Calculated properties

cadmium(II) selenide in Pa-3 / HSE06 / conventional cell volume (16 atoms): 421.9 Å³